Computed values

When PdV2O6 in C2/c (at 600 K) is calculated with r²SCAN, the size of cubic forces relative to harmonic forces in per cent for classical thermal motion is 21, the four-phonon scattering as a percentage of all scattering of heat-carrying phonons is 34 and the off-diagonal contribution to lattice thermal conductivity in percent is 31. We ran r2SCAN+rVV10 on Y4BiTe3 in Cmmm and found that its mean atomic volume is 29.5 Å3/atom. When Sc9Sn3C2 in P-3m1 is calculated with r²SCAN, the m(C) is -0.06 Bohr magnetons. When scandium monobismuthide in P6_3/mmc is calculated with HSE06, the bandgap calculated with spin–orbit coupling (SOC) is 0.00 eV. We ran r²SCAN on CaGd2O4 in Fd-3m (at 600 K) and found that its phonon thermal conductivity (κph) is 5.7 W m⁻¹ K⁻¹, its lattice thermal conductivity without isotope scattering is 5.7 W m⁻¹ K⁻¹, its lattice thermal conductivity κL for 100 nm grains is 3.4 W m⁻¹ K⁻¹, its lattice contribution to the thermal diffusivity is 2.4 mm²/s, its isochoric heat capacity per unit volume is 2.40 MJ/(m³ K) and its heat-capacity-weighted anharmonic linewidth (% of frequency) is 4.4. When CsCoAsCl6 in C2 is calculated with r2SCAN+U+rVV10 shifted to the HSE06 gap, the n∞ is 1.87, the electronic contribution to the dielectric constant is 3.50, the refractive index n (λ = 589 nm) is 1.93, the long-wavelength Δn is 0.034, the birefringence (λ = 589 nm) is 0.045 and the constringence is 19. We ran r2SCAN+rVV10 on chromium diselenide in P-3m1 and found that its λ at the reflectance dip is 700 nm and its reflectivity at the dip is 28 %. When free carriers (electrons) in Rb2NaRhF6 in Fm-3m is calculated with HSE06 + SOC, the (S²σ/τ)_max at T = 300 K is 14 ×10¹⁰ W/(m K² s), the (S²σ/τ)_max at T = 600 K is 23 ×10¹⁰ W/(m K² s) and the (S²σ/τ)_max at T = 900 K is 24 ×10¹⁰ W/(m K² s).